Calculated properties

Formula; Symmetry; Theory; Electric field gradient V_zz at In [×10²¹ V/m²]; In quadrupolar asymmetry parameter η_Q; In NQCC (absolute value) [MHz]; Frequency of the uppermost In NQR line [MHz]; Electric field gradient V_zz at Bi [×10²¹ V/m²]; Bi quadrupolar asymmetry parameter η_Q
orthorhombic Sc-In-Bi compound Sc₅In₂Bi₂; Cmce; r2SCAN+rVV10; 8.51; 0.05; 159; 26.5; 6.05; 0.94